MgTiRh₄Zn₂ (P4/mmm), Cd_Zn center (site 1 of 2), substitution level 1/8 by r2SCAN+SOC => substitutional energy 1.09 eV
C10H8Cl2O3 (Cc) by HSE06 hybrid DFT => theoretical E_gap 3.72 eV